{"formula": "ZnBrCl", "sg": "No. 36", "xc": "r2SCAN+rVV10", "DOS effective mass m*_DOS (holes) [m₀]": 2.0, "hole effective density of states (Nv) at 300 K [cm^-3]": 7e+19, "energy offset between the first and second valence bands [eV]": 0.01}